Simulation summary

Task: estimate the r2SCAN result for Rb$_2$Rh$_3$S$_4$ in #69.
Answer: B/G 1.94, v$_l$ 3.20 km/s, shear-wave speed c$_s$ 1.77 km/s, v$_m$ 1.97 km/s, Debye temperature (Θ$_D$) 203 K and κ$_{ph}$,min 0.45 W/(m K)

Q: What does r2SCAN give for InS in #160?
A: The B/G is 1.49, the v$_l$ is 3.03 km/s, the shear-wave speed c$_s$ is 1.80 km/s, the v$_m$ is 2.00 km/s, the Debye temperature (Θ$_D$) is 206 K and the κ$_{ph}$,min is 0.44 W/(m K).

Task: estimate the r2SCAN result for MgCr4S8 in R-3m (remark: metallic, and in good metals electrons carry most of the heat).
Answer: B/G 1.77, v$_l$ 5.57 km/s, shear-wave speed c$_s$ 3.16 km/s, v$_m$ 3.52 km/s, Debye temperature (Θ$_D$) 397 K and κ$_{ph}$,min 0.95 W/(m K)

Q: What does r2SCAN give for Pr$_2$SbO$_5$F in #14?
A: The B/G is 2.37, the v$_l$ is 5.85 km/s, the shear-wave speed c$_s$ is 3.04 km/s, the v$_m$ is 3.40 km/s, the Debye temperature (Θ$_D$) is 428 K and the κ$_{ph}$,min is 1.2 W/(m K).

Task: estimate the r2SCAN result for ScHfCoZn in #99 (remark: metallic, and in good metals electrons carry most of the heat).
Answer: B/G 1.65, v$_l$ 4.79 km/s, shear-wave speed c$_s$ 2.77 km/s, v$_m$ 3.08 km/s, Debye temperature (Θ$_D$) 356 K and κ$_{ph}$,min 0.87 W/(m K)

Q: What does r2SCAN give for Hf$_2$AuC in #194 (remark: metallic, and in good metals electrons carry most of the heat)?
A: The B/G is 2.64, the v$_l$ is 4.21 km/s, the shear-wave speed c$_s$ is 2.11 km/s, the v$_m$ is 2.37 km/s, the Debye temperature (Θ$_D$) is 278 K and the κ$_{ph}$,min is 0.73 W/(m K).

Task: estimate the r2SCAN result for La$_2$Ir$_3$GaSi$_4$ in #115 (remark: metallic, and in good metals electrons carry most of the heat).
Answer: B/G 3.67, v$_l$ 4.64 km/s, shear-wave speed c$_s$ 2.08 km/s, v$_m$ 2.34 km/s, Debye temperature (Θ$_D$) 266 K and κ$_{ph}$,min 0.71 W/(m K)

Q: What does r2SCAN give for VRu$_2$Rh in #123 (remark: metallic, and in good metals electrons carry most of the heat)?
A: The B/G is 1.92, the v$_l$ is 6.73 km/s, the shear-wave speed c$_s$ is 3.73 km/s, the v$_m$ is 4.16 km/s, the Debye temperature (Θ$_D$) is 521 K and the κ$_{ph}$,min is 1.4 W/(m K).